At the r2SCAN meta-GGA level, LiIrGa2 (Fm-3m) shows a cell volume (16 atoms) of 219.0 Å³.
At the GGA-PBEsol level, Al7CrNb16C8 (P-6m2) shows a unit-cell volume of 458.6 Å³ and a number of formula units Z of 1.
At the HSE06 hybrid DFT level, Ga4AsP2Sb (I-4) shows a unit-cell volume of 366.8 Å³ and a number of formula units Z of 2.
At the r2SCAN meta-GGA level, TiReCo4 (F-43m) shows a unit cell volume of 291.9 Å³ and a number of atoms in the cell of 24.
At the optB88-vdW level, Ga2NP (R3m) shows a conventional cell volume (hexagonal axes) of 195.9 Å³, a number of formula units Z of 3 and a volume per atom of 16.32 Å³.
According to r2SCAN meta-GGA, Am4Ti4O9S4 (Cm) has a unit-cell volume of 623.7 Å³ and a number of formula units Z of 2.
At the SCAN+rVV10 level, ZnCo3 (P4/mmm) shows a volume of the unit cell (4 atoms) of 44.93 Å³.
At the GGA-PBEsol level, Sr2HfS4 (Pbam) shows a unit cell volume (14 atoms) of 337.4 Å³.